DFT results

According to r2SCAN+U+rVV10, TlFeBr3 (Pnma) has a constant-volume heat capacity (Cv, 50 K) of 69.0 J/(mol K), a constant-volume heat capacity (Cv, 100 K) of 103.0 J/(mol K), a constant-volume heat capacity (Cv, 200 K) of 118.5 J/(mol K), a constant-volume heat capacity (Cv, 298 K) of 122.0 J/(mol K), a constant-volume heat capacity (Cv, 600 K) of 124.0 J/(mol K) and a constant-volume heat capacity (Cv, 1000 K) of 124.5 J/(mol K). According to r2SCAN, Sc2S (P63/mmc) has an energy above the hull (EAH) of 70 meV atom⁻¹, a cohesion energy of 5.02 eV atom⁻¹, a DOS(E_F) of 0.67 per eV per atom, a γ_bare of 4.77 mJ/(mol K²) and a ρ_calc of 3.26 g/cm3. According to r2SCAN, Mg4Au5Ga (P4/mmm) has an energy above the hull (EAH) of 38 meV atom⁻¹, a cohesion energy of 3.18 eV atom⁻¹, a DOS(E_F) of 0.28 per eV per atom, a γ_bare of 6.7 mJ/(mol K²), a ρ_calc of 10.98 g/cm3 and a ΔE_f with SOC of -0.508 eV atom⁻¹. At the PET-OMat, harmonic, at constant volume, on a structure that the potential relaxed and DFT didn't level, CrIrSi2 (P21/c) shows a harmonic vibrational heat capacity at T = 298 K using a machine-learning force field (MLFF) of 87.2 J/(mol K). At the PBEsol+SOC level, dhcp gold shows an electron-phonon interaction constant λ_el-ph of 0.22, a Σλ_ν/λ for the three lowest phonon branches (ν = 1–3) of 32 %, a T_c of 0.00 K, an anisotropic superconducting transition temperature of 0.00 K, an electronic specific heat coefficient γ including electron-phonon enhancement of 0.90 mJ/(K² mol of formula units) and an electronic density of states N(E_F) for both spin directions of 0.31 per eV per atom. Experimentally, Au (Fm-3m) has an electron–phonon coupling constant of 0.13 (femtosecond pump-probe reflectivity) and a Sommerfeld coefficient of 0.729 mJ/(mol K²) (critically evaluated literature value). At the r2SCAN level, Mo3Al8 (C2/m) shows a vibrational entropy at 50 K of 7 J/(mol K), a vibrational entropy at 100 K of 44 J/(mol K), a vibrational entropy at 200 K of 148 J/(mol K), a vibrational entropy at 298 K of 235 J/(mol K), a vibrational entropy at 600 K of 412 J/(mol K) and a vibrational entropy at 1000 K of 549 J/(mol K). According to r2SCAN, fergusonite yttrium niobate (YNbO4) (C2/c) has an average linear CTE at room temperature of 8.587 ppm/K, an average Grüneisen parameter at room temperature of 1.507, a heat capacity at constant pressure (300 K) of 114.66 J/(mol K) and an entropy at 298.15 K of 110.88 J/(mol K). According to r2SCAN, Zr2Ir2Zn (Immm) has an energy above the hull (EAH) of 81 meV atom⁻¹, a cohesion energy of 6.21 eV atom⁻¹, a DOS(E_F) of 0.84 per eV per atom, a γ_bare of 9.90 mJ/(mol K²), a ρ_calc of 11.75 g/cm3 and a ΔE_f with SOC of -0.793 eV atom⁻¹. According to PBEsol+DMFT, VTaGe (P-62m) has a linear specific heat coefficient γ of 17.616 mJ/(mol K²). At the r2SCAN level, Mg2Ir5GaSi2 (P4/mbm) shows an energy above the hull (EAH) of 38 meV atom⁻¹, a cohesion energy of 5.72 eV atom⁻¹, a DOS(E_F) of 0.30 per eV per atom, a γ_bare of 7.0 mJ/(mol K²), a ρ_calc of 12.78 g/cm3 and a ΔE_f with SOC of -0.567 eV atom⁻¹. According to r2SCAN, CrNi9Ga2 (P4/mmm) has an energy above the hull (EAH) of 4 meV atom⁻¹, a cohesion energy of 4.44 eV atom⁻¹, a DOS(E_F) of 0.83 per eV per atom, a γ_bare of 23.5 mJ/(mol K²) and a ρ_calc of 9.07 g/cm3. At the PBEsol+DMFT level, Pd4S (P-421c) shows a linear specific heat coefficient γ of 5.985 mJ/(mol K²). According to r2SCAN, NiPt14Sb (Cmmm) has an energy above the hull (EAH) of 34 meV atom⁻¹, a cohesion energy of 5.48 eV atom⁻¹, a DOS(E_F) of 0.84 per eV per atom, a γ_bare of 31.8 mJ/(mol K²), a ρ_calc of 19.46 g/cm3 and a ΔE_f with SOC of -0.037 eV atom⁻¹. At the r2SCAN level, CaZnSn2 (P4/mmm) shows an energy above the hull (EAH) of 161 meV atom⁻¹, a cohesion energy of 2.80 eV atom⁻¹, a DOS(E_F) of 0.39 per eV per atom, a γ_bare of 3.64 mJ/(mol K²), a ρ_calc of 5.97 g/cm3 and a ΔE_f with SOC of -0.281 eV atom⁻¹. At the PBEsol+DMFT level, RuCo2Ag (P3m1) (at 9 GPa) shows a linear specific heat coefficient γ of 57.40 mJ/(mol K²). At the a learned potential, harmonic, at constant volume, on a structure that the potential relaxed and DFT didn't level, HfTi3 (P6/mmm) shows a harmonic vibrational heat capacity at T = 298 K using a machine-learning force field (MLFF) of 93.6 J/(mol K). According to r2SCAN, Hf11Co4Al9 (Cmmm) has an energy above the hull (EAH) of 29 meV atom⁻¹, a cohesion energy of 5.51 eV atom⁻¹, a DOS(E_F) of 0.40 per eV per atom, a γ_bare of 22.6 mJ/(mol K²), a ρ_calc of 9.70 g/cm3 and a ΔE_f with SOC of -0.458 eV atom⁻¹. According to r2SCAN, layered hexagonal MgMoN2 (at 12 GPa) has a lowest zone-center optical phonon frequency (negative if imaginary) of 135.8 cm⁻¹, an average linear CTE at room temperature of 4.271 ppm/K, a linear thermal expansion coefficient perpendicular to the c axis at room temperature of 4.121 ppm/K, a linear expansion coefficient α_∥c at room temperature of 4.571 ppm/K, an average Grüneisen parameter at room temperature of 1.405 and a heat capacity at constant pressure (300 K) of 64.76 J/(mol K). At the r2SCAN level, PtGe2 (platinum digermanide) (Pnnm) shows a vibrational entropy at 50 K of 12.0 J/(mol K), a vibrational entropy at 100 K of 38.4 J/(mol K), a vibrational entropy at 200 K of 79.8 J/(mol K), a vibrational entropy at 298 K of 107.7 J/(mol K), a vibrational entropy at 600 K of 158.4 J/(mol K) and a vibrational entropy at 1000 K of 196.5 J/(mol K). According to r2SCAN, SrCaAg2 (Pmma) has an energy above the hull (EAH) of 9 meV atom⁻¹, a cohesion energy of 2.69 eV atom⁻¹, a DOS(E_F) of 0.62 per eV per atom, a γ_bare of 5.88 mJ/(mol K²) and a ρ_calc of 4.87 g/cm3. At the r2SCAN, harmonic level, HgInAsSe (R3m) shows an upper-to-lower edge frequency ratio of the lowest phonon band gap (r2SCAN, 1 if no gap) of 1.11, a vibrational zero-point energy at the r²SCAN level of 22.6 meV atom⁻¹ and a r2SCAN vibrational entropy at 298 K of 180.4 J/(mol K). According to r2SCAN, TiNiSi-type MnNiSi has a vibrational entropy at 50 K of 2.7 J/(mol K), a vibrational entropy at 100 K of 15.9 J/(mol K), a vibrational entropy at 200 K of 46.8 J/(mol K), a vibrational entropy at 298 K of 71.1 J/(mol K), a vibrational entropy at 600 K of 119.7 J/(mol K) and a vibrational entropy at 1000 K of 156.9 J/(mol K). At the r2SCAN level, Nb4AuSnC2 (P-6m2) shows an energy above the hull (EAH) of 3 meV atom⁻¹, a cohesion energy of 6.43 eV atom⁻¹, a DOS(E_F) of 0.46 per eV per atom, a γ_bare of 8.72 mJ/(mol K²), a ρ_calc of 9.56 g/cm3 and a ΔE_f with SOC of -0.483 eV atom⁻¹. According to r2SCAN+U, Li2FeRh3O8 (R-3m) has an energy above the hull (EAH) of 32 meV atom⁻¹, a DOS(E_F) of 0.46 per eV per atom, a γ_bare of 15.3 mJ/(mol K²) and a ρ_calc of 5.54 g/cm3. At the r2SCAN, quasi-harmonic to first order, at constant pressure, with the electrons' part, if any level, ZnSc2S4 (Fd-3m) shows a r2SCAN isobaric heat capacity at room temperature of 158.9 J/(mol K). According to r2SCAN+U, AgNi2O4 (R-3m) has an energy above the hull (EAH) of 90 meV atom⁻¹, a DOS(E_F) of 0.42 per eV per atom, a γ_bare of 6.86 mJ/(mol K²) and a ρ_calc of 6.36 g/cm3. At the r2SCAN level, SrAu3Si (P4/nmm) shows an energy above the hull (EAH) of 0.0 meV atom⁻¹, a cohesion energy of 3.95 eV atom⁻¹, a DOS(E_F) of 0.42 per eV per atom, a γ_bare of 4.95 mJ/(mol K²), a ρ_calc of 10.95 g/cm3 and a ΔE_f with SOC of -0.615 eV atom⁻¹. At the r2SCAN level, MgFe2P2 (I4/mmm) shows an energy above the hull (EAH) of 76 meV atom⁻¹, a cohesion energy of 4.01 eV atom⁻¹, a DOS(E_F) of 0.23 per eV per atom, a γ_bare of 2.70 mJ/(mol K²) and a ρ_calc of 5.10 g/cm3. According to PBEsol+DMFT, NbCo2Pb (Fm-3m) has a linear specific heat coefficient γ of 31.328 mJ/(mol K²). At the r2SCAN, quasi-harmonic to first order, at constant pressure, with the electrons' part, if any level, Rb2Li2GeO4 (P-1) shows a r2SCAN isobaric heat capacity at room temperature of 182.7 J/(mol K). At the r2SCAN+rVV10 level, BiSbTe3 (P2/m) shows a constant-volume heat capacity (Cv, 50 K) of 78.0 J/(mol K), a constant-volume heat capacity (Cv, 100 K) of 109.0 J/(mol K), a constant-volume heat capacity (Cv, 200 K) of 120.5 J/(mol K), a constant-volume heat capacity (Cv, 298 K) of 122.5 J/(mol K), a constant-volume heat capacity (Cv, 600 K) of 124.0 J/(mol K) and a constant-volume heat capacity (Cv, 1000 K) of 124.5 J/(mol K). At the r2SCAN level, EuHfAs2 (R-3m) shows an energy above the hull (EAH) of 0.0 meV atom⁻¹, a cohesion energy of 4.98 eV atom⁻¹, a DOS(E_F) of 0.43 per eV per atom, a γ_bare of 4.04 mJ/(mol K²), a ρ_calc of 8.54 g/cm3 and a ΔE_f with SOC of -1.411 eV atom⁻¹.